Calculations on tetragonal La2ZnGaN2 in P4mm, tetragonal with r²SCAN, for the best-conducting or the mean polarisation (remark: above a zero of ε1 at 2.40 eV that is too damped to count) yield an energy of the lowest-lying plasmon mode for the most conducting or the mean polarization of 12.67 eV.